Calculated properties

According to DFT (LDA), ZrMnPd6 [#123] (remark: other calculations of this phase find no net moment) has a net magnetic moment of 4.07 μB/formula unit.